Computed values

We ran HSE06 on BiSO (#139) and found that its conventional cell volume is 225.1 Å³ and its number of atoms in the cell is 12. We ran PET-OMat-S (machine-learned potential) on InAl2As3 (P3m1) and found that its conventional cell volume (Z = 1) is 152.7 Å³ and its volume per atom is 25.45 Å³. We ran r2SCAN+D3(BJ) on P4Se2S3 (C2/c) and found that its unit cell volume (Z = 4) is 847.3 Å³. We ran r2SCAN+U on manganese(III) fluoride (#15) and found that its cell volume (Z = 4) is 202.4 Å³. We ran r²SCAN on Ni2Pd (I4/mmm) and found that its conventional cell volume is 72.72 Å³ and its number of atoms in the cell is 6. When ordered MoAs0.5P0.5 (#31) is calculated with PBEsol, the unit-cell volume is 120.1 Å³ and the number of atoms in the cell is 8. We ran PBEsol on CsCl-type ScRh and found that its unit cell volume (2 atoms) is 32.38 Å³ and its volume per atom is 16.19 Å³. We ran r2SCAN+rVV10 on Sr3PuTe4 (#123) and found that its unit cell volume (Z = 1) is 285.4 Å³. When ZrAuBr6 (#2) is calculated with r2SCAN+D3(BJ), the volume of the unit cell (Z = 1) is 236.7 Å³. When L12 ScGa3 is calculated with PBEsol, the unit cell volume (Z = 1) is 66.63 Å³. We ran SCAN+rVV10 on TeAsBr (#156) and found that its unit cell volume is 85.91 Å³ and its number of atoms in the cell is 3. We ran HSEsol on Li2CdAl2Te5 (#8) and found that its cell volume V is 599.4 Å³ and its number of formula units Z is 2.